Simulation summary

| Formula | Space group | Functional | Remark | Undoped Seebeck coefficient with scattering by density of states (600 K) [μV/K] | Undoped Seebeck coefficient with scattering by density of states (900 K) [μV/K] |
|---|---|---|---|---|---|
| ordered In₀.₁₂₅Ga₀.₈₇₅As | F4̄3m | r2SCAN+SOC | The undoped crystal's own electrons and holes change the coefficient by 10 μV/K or more up to 10¹⁸ per cm³ at 900 K, and the second set's often at heavier doping and lower temperature too. Those values hang on the gap, and on giving electrons and holes the same relaxation time. r2SCAN usually makes a gap too narrow. HSE06 gives these bands a gap of 1.00 eV | -446 | -285 |